DFT results

## tetragonal Mn2IrGe [P4/mmm]
DFT-HSE06 results
density of states within about 0.2 eV of the Fermi level: 0.348 states/eV per atom
spin polarisation near the Fermi level: -13.53 %
shear modulus (Hill average): 66.71 GPa
Young's modulus (Hill average): 172.1 GPa
elastic constant C11: 180.1 GPa
elastic constant C12: 97.13 GPa

## trigonal ordered Hg0.25Cd0.75S0.5Te0.5 [P3m1]
DFT-r2SCAN results
remark: without LO-TO splitting
highest zone-center phonon: 275 cm-1

## YF3 [P-3c1], (10-11) surface, ending in 2 F over F, from the bulk band edges
DFT-r2SCAN results
surface ionization energy: 10.53 eV

## tetragonal Zn5Al [P4/mmm]
DFT-r2SCAN results
wavelength (dip in reflectance): 520 nm
reflectance (dip in reflectance): 77 %

## orthorhombic Ti2Pt3Si4 [Cmce]
DFT-r2SCAN results
unscreened plasma energy of free electrons: 2.50 eV
least unscreened plasma energy over polarisations: 1.93 eV
lowest plasmon: 20.48 eV
sunlight absorbed by an opaque piece: 48 %
daylight through a 10 nm film: 23 %
width of hyperbolic range: 0.00 eV

## monoclinic Sc3HfZr2Ir6 [C2/m]
PET-MAD-S 1.6 (machine-learned potential) results
bulk modulus: 163 GPa

## monoclinic C18H22I2N2O7 [C2]
r2SCAN+rVV10 results
formation energy: -0.36 eV/atom

## C5H5BrCuN3O2 [P21/c]
r2SCAN+rVV10 results
gap slope with pressure: -11.7 meV/GPa
calculated gap slope with log volume: 0.20 eV
calculated least direct gap slope with log volume: 0.85 eV
hydrostatic bulk modulus: 16.8 GPa

## orthorhombic CrBAsO [Pmc21]
DFT-r2SCAN results
field gradient Vzz (Cr): -2.24 ×10²¹ V/m²
field gradient's asymmetry (Cr): 0.79
quadrupole coupling size (Cr): 8.14 MHz
highest NQR line (Cr): 4.47 MHz
field gradient Vzz (B): -0.67 ×10²¹ V/m²
field gradient's asymmetry (B): 0.58

## diamond-cubic Ge [Fd-3m], Bi on Ge's site next to interstitial O
DFT-HSE06 results
remark: the host may rearrange around Bi_Ge–O_i(-1)
transition level above valence band (+1/-1): 0.73 eV
transition level below conduction band (+1/-1): 0.02 eV

## tetragonal Pd12Ga3Sn [P4/mmm]
DFT-r2SCAN results
permittivity at 633 nm (ε1): -7.7
permittivity at 633 nm (ε2): 35

## tetragonal Hf2TiInN [P4/mmm]
DFT-r2SCAN results
wavelength (dip in reflectance): 610 nm
reflectance (dip in reflectance): 44 %